Calculated properties

Tl2PbO4 (Fd-3m) by r2SCAN → O NQR frequency ν<sub>NQR</sub> (highest line) 0.162 MHz
Li2AgZnF8 (Cmmm) by r2SCAN → Zn NQR frequency ν<sub>NQR</sub> (highest line) 3.68 MHz
Cs2NaPCl6 (Fm-3m) by r2SCAN+rVV10 → Cl NQR frequency ν<sub>NQR</sub> (highest line) 15.0 MHz